We ran r2SCAN on Nb2FeB2 in P4/mbm and found that its crystal density is 7.65 g/cm³, its energy above the convex hull of competing phases is 17 meV per atom, its E_coh per atom is 6.63 eV per atom and its N(EF) is 0.32 per eV per atom.
When Y2MgAl4TiO12 in Pm is calculated with r2SCAN, the crystal density is 4.78 g/cm³, the energy above the convex hull of competing phases is 96 meV per atom and the E_coh per atom is 6.53 eV per atom.
We ran r2SCAN on Ta5V2 in R-3m and found that its crystal density is 14.22 g/cm³, its mean nearest-neighbor separation is 2.722 Å, its a is 4.567 Å, its length of lattice vector c is 19.52 Å and its mean V-site bond distance (CN = 8) is 2.766 Å.
When a-Si0.38Al0.34Y0.28O1.01N0.454 is calculated with a learned potential, the density (d) is 3.615 g/cm³, the atomic number density is 79.733 atoms/nm³ and the cation coordination number (average) is 4.783.
Experimentally, Cu2Te (phase not stated) has a density of 7.27 g/cm³ and a cohesive energy of 3.18 eV per atom (heats of formation). We ran r2SCAN+rVV10 on dicopper telluride in P2_1/c and found that its crystal density is 7.48 g/cm³, its E_coh per atom is 3.64 eV per atom and its N(EF) is 0.146 per eV per atom.
When FeIrBr6 in P-31c is calculated with r2SCAN+U+rVV10, the crystal density is 5.68 g/cm³ and the energy above the convex hull of competing phases is -3 meV per atom.
As measured, CaSeO4 (I41/a) has a density of 3.93 g/cm³ (tetragonal) and a = 5.047, c = 11.664 Å (tetragonal). When scheelite-type calcium selenate is calculated with r2SCAN, the crystal density is 4.068 g/cm³, the mean nearest-neighbor separation is 1.788 Å, the a is 5.069 Å, the length of lattice vector c is 11.63 Å and the mean separation ⟨d⟩ between selenium and its 4 closest neighbors is 1.656 Å.
We ran HSE06 on LiFeZr2O6 in R3 and found that its crystal density is 4.944 g/cm³, its mean nearest-neighbor separation is 2.023 Å, its a is 5.335 Å, its length of lattice vector c is 13.95 Å and its mean separation ⟨d⟩ between zirconium and its 6 closest neighbors is 2.103 Å.
We ran r2SCAN on TcAg2Zn in P4/nmm (no spin) and found that its crystal density is 10.00 g/cm³, its E_coh per atom is 3.40 eV per atom and its N(EF) is 0.323 per eV per atom.
We ran r2SCAN+rVV10 on amorphous 50Al2O3–38.7HfO2–11.3Sc2O3 (mol%) (remark: a learned potential made the glass) and found that its volumetric mass density is 5.12 g/cm³.
We ran r2SCAN+rVV10 on amorphous 63.9Al2O3–36.1TiO2 (mol%) (remark: a learned potential made the glass) and found that its volumetric mass density is 3.35 g/cm³.
We ran r2SCAN on P3Te2O12 in R-3 and found that its crystal density is 3.82 g/cm³.
When Ta2NbSe2S4 in Cm is calculated with optB88-vdW, the crystal density is 6.57 g/cm³, the energy above the convex hull of competing phases is 16 meV per atom and the N(EF) is 0.89 per eV per atom.
When Sc2O2Te in P6_3/mmc is calculated with r2SCAN+rVV10, the crystal density is 5.27 g/cm³, the energy above the convex hull of competing phases is 87 meV per atom and the E_coh per atom is 6.33 eV per atom.
Experimentally, unstrained K2Te (fluorite, Fm-3m) has a density of 2.52 g/cm³ (pycnometric). We ran HSE06 on dipotassium telluride in Fm-3m (+1.5% uniaxial strain along [001]) and found that its crystal density is 2.465 g/cm³, its mean nearest-neighbor separation is 3.558 Å, its shortest K nearest-neighbour distance is 3.558 Å, its longest K–neighbour distance in the first coordination sphere is 3.558 Å and its average transverse strain is -0.399 %.
Measurements on BAsO4 (I-4) find a density of 3.642 g/cm³. We ran r2SCAN+rVV10 on cristobalite-type boron arsenate in I-4 and found that its crystal density is 3.71 g/cm³, its energy above the convex hull of competing phases is -44 meV per atom and its E_coh per atom is 5.28 eV per atom.
When CuFe2Nb3O12 in P-1 is calculated with r2SCAN+U, the crystal density is 4.47 g/cm³ and the energy above the convex hull of competing phases is 89 meV per atom.
We ran r2SCAN on AlZr6N4 in Cmcm and found that its crystal density is 6.61 g/cm³, its energy above the convex hull of competing phases is 51 meV per atom, its E_coh per atom is 6.68 eV per atom and its N(EF) is 0.37 per eV per atom.
We ran r2SCAN+U on MgMnO2 in I-42d and found that its crystal density is 3.69 g/cm³ and its energy above the convex hull of competing phases is 72 meV per atom.
Experiment gives NbB2 (hexagonal, P6/mmm) a cohesive energy of 7.05 eV per atom (atomization energy from thermochemical data at 298 K). Experiment gives NbB2 (ε, hexagonal, P6/mmm) a density of 7 g/cm³ (theoretical density from lattice). When niobium diboride in C2/m is calculated with r2SCAN, the crystal density is 6.75 g/cm³, the energy above the convex hull of competing phases is 58 meV per atom, the E_coh per atom is 6.97 eV per atom and the N(EF) is 0.30 per eV per atom.
When amorphous Mo63Si37 alloy is calculated with r2SCAN (remark: a learned potential made the glass), the mass per unit volume is 7.986 g/cm³, the mean coordination is 12.3, the mean bond distance is 2.778 Å and the E_form is -0.110 eV per atom.
We ran r2SCAN+U on Ba3SrY8Cu4O20 in Pm and found that its crystal density is 6.06 g/cm³ and its energy above the convex hull of competing phases is 9 meV per atom.
We ran r2SCAN on ZrNbGa6 in P4/mmm and found that its crystal density is 7.63 g/cm³, its energy above the convex hull of competing phases is 4 meV per atom, its E_coh per atom is 4.07 eV per atom and its N(EF) is 0.17 per eV per atom.
When KNaIr4Zn2Ge4 in Pmma is calculated with r2SCAN+rVV10, the crystal density is 9.26 g/cm³, the energy above the convex hull of competing phases is 35 meV per atom, the E_coh per atom is 4.64 eV per atom and the N(EF) is 0.31 per eV per atom.
When vanadium(IV) sulfide in P-6m2 is calculated with r2SCAN+rVV10 (remark: elastically unstable), the crystal density is 3.32 g/cm³.
When Y2Mn2Te5 in C2/m is calculated with r2SCAN+rVV10, the crystal density is 5.17 g/cm³, the energy above the convex hull of competing phases is 63 meV per atom and the E_coh per atom is 4.25 eV per atom.
When amorphous Fe67P17Y16 alloy is calculated with r2SCAN (remark: a learned potential made the glass), the mass per unit volume is 6.236 g/cm³ and the E_form is -0.246 eV per atom.
When Au2CdZn in P4/mmm is calculated with r2SCAN, the crystal density is 13.76 g/cm³, the mean nearest-neighbor separation is 2.769 Å, the a is 3.143 Å, the length of lattice vector c is 6.985 Å and the mean Cd-site bond distance (CN = 12) is 3.017 Å.
When P9Se4S2 in P-1 is calculated with r2SCAN, the crystal density is 3.289 g/cm³, the mean nearest-neighbor separation is 2.322 Å, the a is 5.800 Å, the lattice parameter b is 5.813 Å, the length of lattice vector c is 11.52 Å and the mean distance between the P site and its first-shell neighbors is 2.385 Å.
We ran r2SCAN+rVV10 on amorphous 43TiO2–57TeO2 (mol%) (remark: a learned potential made the glass) and found that its mass per unit volume is 4.902 g/cm³, its E-modulus is 62.306 GPa, its avg. CN of cations is 4.595, its mean bond distance is 1.939 Å and its E_form is -2.034 eV per atom.
When CuRhSe2 in R-3m is calculated with r2SCAN, the crystal density is 7.863 g/cm³, the mean nearest-neighbor separation is 2.556 Å, the a is 3.636 Å, the length of lattice vector c is 17.95 Å and the mean Cu-site bond distance (CN = 6) is 2.623 Å.
We ran r2SCAN+rVV10 on amorphous 84.4SnO2–9.8Ga2O3–5.8In2O3 (mol%) (remark: a learned potential made the glass) and found that its volumetric mass density is 6.31 g/cm³.